First-principles data

hexagonal B4CrZr [No. 191] | r²SCAN | cell volume V 54.24 Å³ | number of formula units Z 1 | volume per atom 9.040 Å³
rhombohedral LuNaSe2 [No. 166] | r²SCAN | unit cell volume (hexagonal axes) 294.4 Å³ | number of formula units Z 3
orthorhombic CuIr [No. 70] | GGA-PBEsol | unit cell volume (16 atoms) 205.1 Å³
monoclinic NiPdSi2 [No. 11] | GGA-PBE | unit cell volume (8 atoms) 109.7 Å³ | volume per atom 13.71 Å³
NbPt3S6Se2 [P2/m] | optB88-vdW | conventional cell volume 242.1 Å³ | number of formula units Z 1
NaAgO2 [C2/c] | SevenNet-l3i5 (machine-learned potential) | volume of the conventional unit cell 258.2 Å³ | number of formula units Z 4
tetragonal AgHf2Pd3 [No. 99] | rMS-RPBEl | volume of the conventional unit cell (Z = 1) 102.6 Å³
C10H18CdO9 [C2/c] | r2SCAN+rVV10 | unit cell volume (152 atoms) 1344 Å³